Simulation summary

Compound & Space group & Theory & Result \\
\hline
SnSi5C6 & R3, no. 146 & PBE & unit-cell volume (hexagonal axes) 410.3 Å³; number of atoms in the cell 36; volume per atom 11.40 Å³ \\
PdRhO2 & P63/mmc & r²SCAN & unit-cell volume 96.32 Å³; number of formula units Z 2 \\